Compound; Symmetry; Case; Theory; Remark; Surface electron affinity (EA) [eV]
tetragonal Cd2GeSiP4; I-4; (001) slab, terminated by a half-occupied layer of CdGe over 2 P, from the bulk band edges; r2SCAN meta-GGA; -; 3.19
monoclinic Tm(OH)2Cl; P21/m; (10-1) slab, terminated by O over H, from the bulk band edges; r2SCAN+rVV10; 4f levels left out; 1.44
monoclinic (NH4)2PaF7; P21/c; (10-1) slab, terminated by F over F, from the bulk band edges; r2SCAN+rVV10; -; 4.68
orthorhombic SrO3; Aea2; (010) slab, 12.9 Å slab; GGA-PBEsol; -; 2.18
tetragonal Al2GeTe; I-42d; (001) slab, terminated by a half-occupied layer of Al over GeTe, from the bulk band edges; r2SCAN+rVV10; -; 3.79
orthorhombic Hg2ZnS3; Cmc21; (100) slab, terminated by HgS over ZnS, from the bulk band edges; HSE06 hybrid DFT; -; 5.01
K2NiF4-type Rb2CdCl4; -; (001) slab, terminated by Cl over Rb, from the bulk band edges; HSE06 hybrid DFT; -; 2.34
monoclinic SmEr3S6; P21/m; (30-1) slab, terminated by S over 2 S, S and 2 S, from the bulk band edges; r2SCAN meta-GGA; 4f levels left out; 5.04